Crystal  Symmetry  Method  Result
Ag2In2Se3S  No. 5  r2SCAN+rVV10  electron density of states mass 0.10 m_e; effective density of conduction states at 300 K 8.1e+17 per cm³; distance to the next conduction band 1.98 eV; hole mass 0.56 m_e; hole density of states mass 0.67 m_e; effective density of valence states at 300 K 1.4e+19 per cm³
K2PtC2  P-3m1  r²SCAN  electron density of states mass 0.86 m_e; effective density of conduction states at 300 K 2e+19 per cm³; distance to the next conduction band 1.13 eV; hole mass 0.49 m_e; hole density of states mass 7.1 m_e; effective density of valence states at 300 K 4.7e+20 per cm³
ZnCr3O(PO4)3  No. 11  r2SCAN+U  electron density of states mass 6.0 m_e; effective density of conduction states at 300 K 3.7e+20 per cm³; distance to the next conduction band of its spin 0.07 eV; distance to the conduction bottom of the other spin 0.00 eV; hole mass 9.2 m_e; hole density of states mass 7.2 m_e
Ag2MnGeS4  No. 33  r²SCAN  electron density of states mass 0.29 m_e; effective density of conduction states at 300 K 3.9e+18 per cm³; distance to the next conduction band of its spin 0.38 eV; hole mass 1.5 m_e; hole density of states mass 2.0 m_e; effective density of valence states at 300 K 7.1e+19 per cm³
K2TbScTe4  No. 10  r2SCAN+rVV10  electron density of states mass 1.4 m_e; effective density of conduction states at 300 K 4e+19 per cm³; distance to the next conduction band 0.02 eV; hole mass 0.47 m_e; hole density of states mass 0.85 m_e; effective density of valence states at 300 K 2e+19 per cm³
AmP3O9  C2221  r²SCAN  electron density of states mass 18 m_e; effective density of conduction states at 300 K 1.9e+21 per cm³; distance to the next conduction band of its spin 2.51 eV; hole mass 49 m_e; hole density of states mass 15 m_e; effective density of valence states at 300 K 1.5e+21 per cm³
Mg(ClO4)2·2H2O  No. 12  r2SCAN+rVV10  electron density of states mass 0.58 m_e; effective density of conduction states at 300 K 1.1e+19 per cm³; distance to the next conduction band 1.42 eV; hole mass 7.1 m_e; hole density of states mass 11 m_e; effective density of valence states at 300 K 9.3e+20 per cm³
GdAgTe2  No. 113  r2SCAN+rVV10  electron density of states mass 0.76 m_e; effective density of conduction states at 300 K 1.6e+19 per cm³; distance to the next conduction band of its spin 0.04 eV; hole mass 0.45 m_e; hole density of states mass 0.44 m_e; effective density of valence states at 300 K 7.4e+18 per cm³
C12H10N4O6  No. 15  r2SCAN+rVV10  electron density of states mass 5.8 m_e; effective density of conduction states at 300 K 3.5e+20 per cm³; distance to the next conduction band 0.00 eV; hole mass 18 m_e; hole density of states mass 14 m_e; effective density of valence states at 300 K 1.3e+21 per cm³
Fr2AgCoF6  No. 71  r2SCAN+U  electron density of states mass 17 m_e; effective density of conduction states at 300 K 1.8e+21 per cm³; distance to the next conduction band of its spin 0.24 eV; hole mass 3.5 m_e; hole density of states mass 8.1 m_e; effective density of valence states at 300 K 5.8e+20 per cm³
Cs2PbNp3S8  No. 160  r2SCAN+rVV10  electron density of states mass 6.8 m_e; effective density of conduction states at 300 K 4.5e+20 per cm³; distance to the next conduction band of its spin 0.01 eV; hole mass 22 m_e; hole density of states mass 8.7 m_e; effective density of valence states at 300 K 6.4e+20 per cm³
CsFeOsO6  No. 149  r2SCAN+U  electron density of states mass 1.9 m_e; effective density of conduction states at 300 K 6.4e+19 per cm³; distance to the next conduction band of its spin 0.28 eV; hole mass 7.8 m_e; hole density of states mass 12 m_e; effective density of valence states at 300 K 1.1e+21 per cm³